Computed values

| Compound | Symmetry | Method | Remark | Result |
|---|---|---|---|---|
| Ba₂LuFeO₆ | #225 | r2SCAN+U | - | conventional cell volume 538.4 Å³; number of formula units Z 4 |
| MnFe₂PtNi₄ | #38 | MACE-MPA-0 (machine-learned potential) | - | conventional cell volume (16 atoms) 193.7 Å³ |
| wurtzite ZnO | #186 | PBE+D3(BJ) | - | conventional cell volume (Z = 2) 48.24 Å³ |
| TiAs | P63/mmc | DFT (PBEsol) | - | conventional cell volume 134.5 Å³; number of formula units Z 4 |
| RbAlSi2O6 | C2221 | DFT-LDA | - | conventional cell volume 598.0 Å³; number of formula units Z 4 |
| PbCdSn2S4 | P2/m | DFT (PBEsol) | - | conventional cell volume (Z = 1) 185.9 Å³; volume per atom 23.24 Å³ |
| FrKNaBi | #164 | r2SCAN+D3(BJ)+SOC | - | conventional cell volume (8 atoms) 352.5 Å³; volume per atom 44.07 Å³ |
| GeSiN₂ | #122 | DFT-LDA | - | conventional cell volume 187.7 Å³; number of formula units Z 4 |
| VAu₂ | #63 | vdW-DF-cx | - | conventional cell volume 192.1 Å³; number of formula units Z 4 |
| Ru₂WO₆ | #14 | r2SCAN meta-GGA | - | conventional cell volume 375.5 Å³; number of atoms in the cell 36 |
| Fe₂NiIrPt | #44 | r2SCAN meta-GGA | - | conventional cell volume (Z = 2) 131.1 Å³; volume per atom 13.11 Å³ |
| ZrTi₃C₄ | #221 | PET-OMAD-S (machine-learned potential) | - | conventional cell volume 85.82 Å³; number of formula units Z 1 |
| Tl₂Se₃ | #15 | r2SCAN meta-GGA | - | conventional cell volume (20 atoms) 577.2 Å³ |
| HgCd₂S₂Se | #160 | r2SCAN meta-GGA | - | conventional cell volume (hexagonal axes, 18 atoms) 482.8 Å³ |
| InGa₂AlSe₆ | #15 | DFT (PBEsol) | doubtful: a label or description may not fit the structure that was computed | conventional cell volume 942.9 Å³; number of formula units Z 4; volume per atom 23.57 Å³ |
| Ni₂PdSn | #194 | r2SCAN meta-GGA | - | conventional cell volume 115.2 Å³; number of atoms in the cell 8; volume per atom 14.40 Å³ |
| MgZnGa | I-4m2 | PET-MAD-S 1.6 (machine-learned potential) | - | conventional cell volume 125.9 Å³; number of atoms in the cell 6 |
| Ta₃CN | #63 | r2SCAN+rVV10 | - | conventional cell volume 243.0 Å³; number of atoms in the cell 20 |
| MgRu₂Ge₂ | #139 | HISS | - | conventional cell volume 166.0 Å³; number of formula units Z 2; volume per atom 16.60 Å³ |
| Fe3Sb | Pm-3m | DFT (PBE) | - | conventional cell volume 57.50 Å³; number of atoms in the cell 4 |
| PdGe₂ | #205 | r2SCAN meta-GGA | - | conventional cell volume (12 atoms) 223.4 Å³; volume per atom 18.62 Å³ |
| Mg₂HfO₄ | #12 | DFT-LDA | - | conventional cell volume 174.9 Å³; number of atoms in the cell 14 |
| B2 CoAl | - | r2SCAN meta-GGA | - | conventional cell volume (Z = 1) 22.76 Å³ |
| Sc₆RuAs₂ | #189 | r2SCAN meta-GGA | - | conventional cell volume 181.3 Å³; number of atoms in the cell 9 |